First-principles data

Calculations on tetragonal Ba4GaBi4 in P4_2/nmc, #137 with HSE06 hybrid DFT yield a computed band gap of 0.0 eV.
Calculations on Zn3SSeTe in Imm2 (+1.5% uniaxial strain along [010]) with DFT (PBEsol) yield a mean electron effective mass of 0.10 m_e.
With DFT (PBEsol), we obtain for rhombohedral TaW2N3 in R32, #155 a formation energy of -0.6 eV/atom.
With HSE06 hybrid DFT, we obtain for Cd4ZnO5 in R3m a net magnetic moment of 0.0 μB/atom.
With r2SCAN + SOC, we obtain for orthorhombic HgZnSe2 in Pna2_1, #33 (remark: The undoped crystal's own electrons and holes change the coefficient by 10 μV/K or more up to 10¹⁸ per cm³ at 600 K and up to 10¹⁹ at 900 K, and the second set's often at heavier doping and lower temperature too. Those values, of which some even have their sign reversed, hang on the gap, and on giving electrons and holes the same relaxation time. r2SCAN usually makes a gap too narrow. HSE06 gives these bands a gap of 0.97 eV) a undoped Seebeck coefficient (c, 600 K) of -352 μV/K and a undoped Seebeck coefficient (c, 900 K) of -238 μV/K.
Calculations on K2Cu4Am4S9 in C2/m with r2SCAN meta-GGA yield a magnetisation of 0.67 T and a spin polarisation at Fermi level of 100 %.
Calculations on Co substituting for Ni in Sc2Ni in Fd-3m (1 in 8) with r2SCAN+rVV10 yield a substitution energy of 0.6 eV.
Calculations on monoclinic La4SbAs2Se in P2/m, #10 with r2SCAN+rVV10 yield a nearest neighbours (La–As) of 3.06 Å, a nearest neighbours (La–Se) of 3.15 Å and a nearest neighbours (La–Sb) of 3.18 Å.
With r2SCAN meta-GGA, we obtain for tetragonal TiPdPt6 in P4/mmm, #123 a unscreened plasma energy of free electrons of 5.42 eV, a least unscreened plasma energy over polarisations of 5.12 eV, a plasmonic quality −ε1/ε2 at 633 nm of 0.32, a sunlight absorbed by an opaque piece of 30 %, a daylight through a 10 nm film of 10 % and a width of hyperbolic range of 0.00 eV.
Calculations on galena (PbS) in Fm-3m with vdW-DF3-opt2 yield a formation energy of -0.6 eV/atom. When it is measured, the formation enthalpy is -100.4 kJ/mol (298 K).
With r2SCAN+rVV10, we obtain for cubic Cs4NaPu3Br12 in Im-3m, #229 a magnetisation of 0.26 T and a spin polarisation at Fermi level of 100 %.
With r2SCAN meta-GGA, we obtain for orthorhombic Sc6CuC4 in Cmcm, #63 a reflectance (450 nm) of 41 %, a reflectance (550 nm) of 45 %, a reflectance (633 nm) of 44 % and a reflectance (650 nm) of 44 %.
Calculations on rhombohedral aluminium sulfide in R-3c, #167 (at 600 K) with r2SCAN meta-GGA yield a lattice thermal conductivity of 5.2 W/(m K), an isotopically pure lattice thermal conductivity of 5.2 W/(m K), a lattice thermal conductivity in 100 nm grains of 4.3 W/(m K), a lattice thermal diffusivity of 2.2 mm²/s, an isochoric heat capacity of 2.31 MJ/(m³ K) and a heat capacity weighted anharmonic linewidth percent of frequency of 2.7.
With r2SCAN meta-GGA, we obtain for hexagonal LaCo4Ga in P-6m2, #187 an electrons per atom (filled shells, Ga 4s) of 1.3, a band centre from the Fermi level (filled shells, Ga 4s) of -7.07 eV, an electrons per atom (filled shells, Ga 4p) of 2.6 and a band centre from the Fermi level (filled shells, Ga 4p) of -3.25 eV.
With HISS+SOC, we obtain for YRh3Ga2 in P6/mmm a volume of 17 Å³/atom.
Calculations on rhombohedral CaScTe2 in R-3m, #166 with r2SCAN+rVV10 yield a states at the Fermi level per eV per atom of its element (Ca 3d) of 0.29, a states at the Fermi level per eV per atom of its element (Sc 3d) of 1.67, a states at the Fermi level per eV per atom of its element (Te 5s) of 0.004 and a states at the Fermi level per eV per atom of its element (Te 5p) of 0.057.